{"formula": "C₁₀H₁₀N₄O₂", "sg": "P1̄", "xc": "r2SCAN+rVV10 shifted to the HSE06 gap", "refractive index at 589 nm (at 23° from a)": 1.55, "refractive index at 589 nm (at 47° from c)": 1.98, "refractive index at 589 nm (at 34° from b)": 2.43}
{"formula": "Cu2 Ge1 S1 Te2", "sg": "Imm2", "xc": "SG4", "density of states within about 0.4 eV of the Fermi level [states/eV per atom]": 0.320}
{"formula": "Bi10 Mo3 O24", "sg": "C2", "case": "Bi self-interstitial (Biᵢ)", "xc": "r2SCAN with HSE06 band edges", "remark": "further charges may be stable", "transition level above valence band (-1/-3) [eV]": 3.09, "transition level below conduction band (-1/-3) [eV]": 0.72}
{"formula": "Co7Ga3", "sg": "C2/m", "case": "(010) surface, 8.1 Å film", "xc": "PBEsol", "computed band gap [eV]": 0.00}
{"formula": "Cs2PtBr2Cl4", "sg": "I4/mmm", "xc": "r2SCAN+rVV10", "electron density of states mass [m_e]": 0.72, "effective density of conduction states at 300 K [per cm³]": 1.5e+19, "distance to the next conduction band [eV]": 0.80, "hole mass [m_e]": 3.1, "hole density of states mass [m_e]": 7.3, "effective density of valence states at 300 K [per cm³]": 5e+20}
{"formula": "amorphous HfO2", "case": "Si on Hf's site, mean over sites", "xc": "HSE06", "remark": "this method missed its lab check; a learned potential made the glass; only 2 of 6 sites gave a value", "vertical level above valence band (charge -1 to 0) [eV]": 2.27, "vertical level below conduction band (charge -1 to 0) [eV]": 3.27}
{"formula": "Ag5 Br2 F3", "sg": "C2/m", "xc": "r2SCAN shifted to the HSE06 gap", "computed onset above band gap [eV]": 0.62, "onset of direct absorption at 10 per μm [eV]": 3.76, "direct absorption at 589 nm [per μm]": 1.0, "efficiency of an ideal solar cell 0.5 μm thick by direct absorption [%]": 14.1}
{"formula": "Ag1 Cl4 Cu1", "sg": "C2/c", "xc": "r2SCAN+U+rVV10", "mean Bader basin volume (Ag) [Å³]": 17.2, "mean Bader basin volume (Cu) [Å³]": 11.2, "mean Bader basin volume (Cl) [Å³]": 27.4}